DFT results

- La4Ni2InGe4 (space group C2/m): r2SCAN meta-GGA Drude plasma frequency 2.21 eV, v_F,rms 3.31 ×10⁵ m/s, figure of merit ρ_0λ 35.6 ×10⁻¹⁶ Ω m², smallest intraband plasma frequency 1.72 eV, plasma frequency along the direction where it is highest 2.78 eV, ρ × λ (best axis) 23.5 ×10⁻¹⁶ Ω m²
- titanium palladium aluminum antimonide Ti2Pd2AlSb (space group #122), Al vacancy defect: r2SCAN with HSE06 band edges zero-phonon line for electron capture in charge state +1 0.44 eV, relaxation energy E_rel (electron capture, initial charge +1) 0.08 eV, PL band maximum ħω_max for radiative capture of a CBM electron in charge state +1 0.36 eV, spectral width of the emission at T = 300 K (e⁻ capture, initial q = +1) 0.15 eV